## rock-salt ScAs (Fm-3m), (001) surface, 16.2 Å film
SevenNet-l3i5 (machine-learned potential) results
γ_surf: 0.60 J m-2

## Au₃La₃Sb₄ (No. 220)
r²SCAN+rVV10 results
max. phonon frequency: 156 cm-1
mean vibrational frequency: 102 cm-1
equivalent Debye temperature for the first phonon frequency moment: 195 K
largest phonon DOS gap: 10 cm-1
vibrational energy at 0 K: 18.9 meV/atom
heat capacity per unit mass at constant volume and 298 K: 0.163 J g⁻¹ K⁻¹

## Ti₄GeTe₈ (No. 160)
r²SCAN+rVV10 results
N_3d(E_F) of Ti in states/(eV·Ti atom): 0.92
N_4s(E_F) of Ge in states/(eV·Ge atom): 0.13
N_4p(E_F) of Ge in states/(eV·Ge atom): 0.18
N_5s(E_F) of Te in states/(eV·Te atom): 0.011
N_5p(E_F) of Te in states/(eV·Te atom): 0.097

## PtPdY₃ (No. 2)
r2SCAN results
palladium electric field gradient (V_zz): -5.64 ×10²¹ V/m²
asymmetry parameter of the electric field gradient at Pd: 0.82
magnitude of C_Q(Pd): 90.0 MHz
Pd NQR frequency ν_NQR (highest line): 24.5 MHz

## Al₂AuAgO₄ (No. 187)
r2SCAN results
square root of the c-axis mean-square displacement (MSD) of Ag at 298 K: 0.062 angstrom
298 K rms displacement ⟨u_⊥c²⟩^(1/2) of silver atoms: 0.083 angstrom
square root of the c-axis mean-square displacement (MSD) of Au at 298 K: 0.060 angstrom
298 K rms displacement ⟨u_⊥c²⟩^(1/2) of gold atoms: 0.069 angstrom
square root of the c-axis mean-square displacement (MSD) of Al at 298 K: 0.066 angstrom
298 K rms displacement ⟨u_⊥c²⟩^(1/2) of aluminum atoms: 0.058 angstrom

## TiBiTlO₄ (No. 14)
r2SCAN results
net magnetization: 0.00 Bohr magnetons per atom

## langasite-type CNGS
r2SCAN results
B_0: 111 GPa

## ZnRu₄Sc₅ (No. 123)
r2SCAN results
volume-normalized absorption cross section of a small nanosphere in water (400–700 nm): 15 μm²/μm³
volume-normalized absorption cross section of a small nanosphere in water (700–1350 nm): 9.7 μm²/μm³

## Y₁₀Ge₃As₃ (No. 189)
r2SCAN results
remark: metallic, and in good metals electrons carry most of the heat
Pugh ratio (K/G): 1.49
longitudinal wave speed c_L: 5.09 km s⁻¹
transverse acoustic velocity: 3.03 km s⁻¹
Debye sound velocity v_D: 3.36 km s⁻¹
Debye temperature θ_D: 344 K
κ_min: 0.73 W m⁻¹ K⁻¹

## Ni₃Hf₂Sc (No. 123)
r2SCAN results
average QTAIM atomic volume of Sc: 11.6 Å³
average QTAIM atomic volume of Hf: 13.8 Å³
average QTAIM atomic volume of Ni: 18.8 Å³

## MoKRbS₄ (No. 11)
r²SCAN+rVV10 results
rubidium electric field gradient (V_zz): 1.07 ×10²¹ V/m²
asymmetry parameter of the electric field gradient at Rb: 0.66
magnitude of C_Q(Rb): 3.45 MHz
Rb NQR frequency ν_NQR (highest line): 1.85 MHz
potassium electric field gradient (V_zz): -1.28 ×10²¹ V/m²
asymmetry parameter of the electric field gradient at K: 0.98

## NpZrS4 (C2/m)
r²SCAN+rVV10 results
NN Zr–S separation: 2.56 angstrom
NN Np–S separation: 2.69 angstrom

## Ba2Sr2As2O (I4/mmm)
r²SCAN+rVV10 results
electron effective mass: 0.27 mₑ

## SrZn2Ge2 (C2/m)
r2SCAN results
ρ × λ (worst axis): 98.5 ×10⁻¹⁶ Ω m²

## P63mc InN(11-20) on F-43m GaAs(110)
r²SCAN+rVV10 results
separation work: 1.09 J m-2
min. cross-interface atomic distance: 1.93 angstrom
dipole-induced energy shift at the interface: -0.17 eV

## Cu₂NiLa (No. 160)
WC results
density of states N(E) averaged over approximately E_F ± 0.2 eV: 0.519 states/eV per atom
mean Fermi velocity ⟨v_F⟩: 3.596 10⁵ m/s

## CaPdPO6 (P312), -3.6% biaxial strain in the (0001) plane
TM results
strain energy: 33.17 meV/atom
average in-plane stress (tensile positive): -12.86 GPa

## SnPd₁₂Mn₃ (No. 123)
r2SCAN results
tin electric field gradient (V_zz): -0.44 ×10²¹ V/m²
asymmetry parameter of the electric field gradient at Sn: 0.00

## PbBaGeO₄ (No. 19)
r2SCAN results
pressure coefficient of the band gap dE_g/dP: -10.6 meV/GPa
calculated hydrostatic deformation potential of the gap (dE_g/dlnV): 0.53 eV
calculated rate of change of the minimum vertical gap with the natural logarithm of volume: 0.24 eV
bulk modulus (K): 49.8 GPa

## Mn₂TlRb₃Br₉ (No. 164)
r²SCAN+U+rVV10 results
E_form: -1.43 eV per atom

## ZnTm₂BaO₅ (No. 62), at 300 kelvin
r2SCAN results
κ_ph ∥ a: 4.2 W m⁻¹ K⁻¹
b-axis lattice thermal conductivity: 5.2 W m⁻¹ K⁻¹
c-axis lattice thermal conductivity: 4.3 W m⁻¹ K⁻¹

## PdNi₂Y₃ (No. 123)
r2SCAN results
calculated bandgap energy: 0.00 eV

## elpasolite Rb2NaAlF6 (Fm-3m), holes
r²SCAN + SOC results
remark: The holes are so heavy that they may hop rather than move in bands, which the calculation assumes
S (600 K, doping 1e+18 cm⁻³): 886 μV/K
S (600 K, doping 1e+19 cm⁻³): 687 μV/K
S (600 K, doping 1e+20 cm⁻³): 489 μV/K
S (600 K, doping 1e+21 cm⁻³): 290 μV/K

## Ba2Np2O7 (Imma)
r2SCAN results
energy above the convex hull: 12 meV/atom
atomization energy per atom: 6.33 eV per atom
crystallographic density D_x: 7.61 g/cm3
DFT+SOC formation energy: -3.387 eV per atom

## HgMgO₂ (No. 166)
r2SCAN results
energy above the convex hull: 0.0 meV/atom
atomization energy per atom: 3.65 eV per atom
crystallographic density D_x: 8.00 g/cm3
DFT+SOC formation energy: -1.705 eV per atom

## Au₂SiSe₃ (No. 9)
HSE06 results
wavenumber of the lowest-lying optical phonon at the Brillouin zone centre (negative if imaginary): 29.61 cm-1

## LaRu₂(111)/LiO(0001) Schottky contact
r²SCAN+rVV10 with HSE06 band edges results
remark: this method failed a lab check: a barrier's change between two metals on one substrate
Schottky barrier to the conduction band: 2.86 eV
Schottky barrier to the valence band: 1.50 eV

## lead polonide (No. 216)
r²SCAN+rVV10+SOC results
E_form: 0.02 eV per atom

## MgZn2IrO6 (R3)
HSE06 results
high-frequency relative permittivity: 6.85
n: 2.62
refractive index anisotropy (Δn): 0.114
reflectance R (hν < E_g): 0.200
electronic polarizability volume: 16.5 Å³ per formula unit

## Dy₃LaS₆ (No. 11)
r2SCAN results
average on-site force constant of La: 113 N/m
average on-site force constant of Dy: 136 N/m
average on-site force constant of S: 107 N/m

## PtSnS₂Te₂ (No. 156), +2% (0001) biaxial strain, out-of-plane dimension fixed
optB88-vdW results
density of states N(E) averaged over approximately E_F ± 0.2 eV: 0.319 states/eV per atom

## CoLaGe (No. 129)
r2SCAN results
crystallographic density D_x: 7.07 g/cm3
decomposition energy (negative if stable): 39 meV/atom
atomization energy per atom: 4.78 eV per atom
Fermi-level density of states: 0.43 per eV per atom